Simulation summary

When LaSbO4 (C2/c) is calculated with DFT (r2SCAN), the cell volume (Z = 4) is 335.3 Å³.
We ran DFT (r2SCAN) on K2PbPBr (Cmmm) and found that its cell volume (Z = 2) is 355.9 Å³.
When Cu1 K1 S1 (P-6m2) is calculated with revTPSS, the cell volume is 65.19 Å³, the number of formula units Z is 1 and the volume per atom is 21.73 Å³.
When Er1 F1 S1 (P4/nmm) is calculated with DFT-PBEsol (remark: not the ground state), the cell volume is 93.56 Å³ and the number of formula units Z is 2.
When Rb3(NO2)I2 (P1) is calculated with r2SCAN+rVV10, the cell volume is 274.9 Å³ and the number of atoms in the cell is 8.
When F2 K1 Na1 (R-3m) is calculated with SevenNet-0+D3(BJ) (machine-learned potential), the cell volume (hexagonal axes) is 186.0 Å³ and the number of formula units Z is 3.
We ran DFT (r2SCAN) on iridium disulfide (IrS2) (Pnma) and found that its cell volume is 209.8 Å³ and its number of formula units Z is 4.
When C4 Hf1 Ta1 W2 (Cmmm) is calculated with SevenNet-l3i5 (machine-learned potential), the cell volume is 179.5 Å³ and the number of formula units Z is 2.
We ran DFT (LDA) on S1 Ta2 (Pbcm) and found that its cell volume is 603.7 Å³ and its number of atoms in the cell is 36.
We ran hybrid DFT (HSE06) on Ir1 Rh1 Sn1 Ti1 (I-4m2) and found that its cell volume is 123.5 Å³ and its number of atoms in the cell is 8.
When Ca2 Fe1 O6 Zr1 (Fm-3m) is calculated with SevenNet-l3i5 (machine-learned potential), the cell volume (Z = 4) is 509.2 Å³.
When Mn2 Mo1 O6 Ta1 (R3) is calculated with r2SCAN+U, the cell volume (hexagonal axes, Z = 3) is 355.8 Å³ and the volume per atom is 11.86 Å³.